Task: estimate the DFT-r2SCAN result for BiIn2Mg4 (I-42d, no. 122).
Answer: absorption of a small sphere in water (400 to 700 nm) 11 μm²/μm³ and absorption of a small sphere in water (700 to 1350 nm) 2.5 μm²/μm³